First-principles data

compound & symmetry & functional & remark & result & experiment \\
\hline
ordered Zr2.5Ti0.5N & #5 & DFT (r2SCAN) & - & ρ_calc 6.29 g/cm³; energy above the lowest-energy combination of other phases 36 meV per atom; E_coh 6.36 eV atom⁻¹; electronic DOS g(E_F) 0.41 per eV per atom & - \\
Ba2Co4O7Cl & P-1 & r2SCAN+U & - & ρ_calc 5.04 g/cm³ & - \\
CsInTe2 & #15 & r2SCAN+rVV10 & - & ρ_calc 4.87 g/cm³; energy above the lowest-energy combination of other phases -66 meV per atom; E_coh 3.02 eV atom⁻¹ & - \\
ordered In0.5Ga0.5Te0.75S0.25 & #8 & DFT (r2SCAN) & doubtful: the cells may differ in a second way, such as a distortion that only some of them made, so their differences needn't come from the stated change & ρ_calc 5.543 g/cm³; average nearest-neighbor distance ⟨d_NN⟩ 2.647 Å & - \\
As3SeS2Cl3 & #146 & rVV10 & - & ρ_calc 3.704 g/cm³; average nearest-neighbor distance ⟨d_NN⟩ 2.603 Å; length of lattice vector a 6.425 Å; lattice constant c 17.84 Å; average nearest-neighbor distance around Se (CN = 3) 2.637 Å; average nearest-neighbor distance around S (CN = 3) 2.511 Å & - \\
AgBiP2Se6 & #148 & r2SCAN+rVV10 & - & ρ_calc 5.52 g/cm³; energy above the lowest-energy combination of other phases -17 meV per atom; E_coh 3.14 eV atom⁻¹ & - \\
non-crystalline Si0.55Al0.29Y0.16O1.775 & - & a learned potential & - & volumetric mass density 2.837 g/cm³; number density n 71.954 atoms/nm³; average cation coordination number 4.448 & - \\
ScWN3 & #15 & DFT (r2SCAN) & - & ρ_calc 6.44 g/cm³; E_coh 6.41 eV atom⁻¹ & - \\
YIF8 & #4 & r2SCAN+rVV10 & - & ρ_calc 3.87 g/cm³; energy above the lowest-energy combination of other phases 59 meV per atom; E_coh 4.08 eV atom⁻¹ & - \\
MgCr2Si2 & #139 & DFT (r2SCAN) & - & ρ_calc 3.83 g/cm³; energy above the lowest-energy combination of other phases 172 meV per atom; E_coh 3.65 eV atom⁻¹; electronic DOS g(E_F) 0.32 per eV per atom & - \\
SrZr2O5 & Fddd & DFT (r2SCAN) & - & ρ_calc 5.22 g/cm³; energy above the lowest-energy combination of other phases 18 meV per atom; E_coh 7.06 eV atom⁻¹ & - \\
ScWGe2 & Pnma & DFT (r2SCAN) & - & ρ_calc 8.98 g/cm³; energy above the lowest-energy combination of other phases 56 meV per atom; E_coh 5.33 eV atom⁻¹; electronic DOS g(E_F) 0.31 per eV per atom & - \\
In3PSb2 & #8 & DFT (PBEsol) & - & ρ_calc 6.804 g/cm³; average nearest-neighbor distance ⟨d_NN⟩ 2.754 Å; b 5.632 Å; lattice constant c 8.492 Å; average nearest-neighbor distance at the 6-coordinate P site 2.850 Å & - \\
BaCu3Rh4O12 & #204 & DFT (r2SCAN) & - & ρ_calc 7.45 g/cm³ & - \\
TiV2MoO10 & #4 & r2SCAN+U & - & ρ_calc 3.14 g/cm³ & - \\
TiRh & #123 & DFT (r2SCAN) & - & ρ_calc 8.50 g/cm³ & TiRh (phase not stated): density 8.31 g/cm³ \\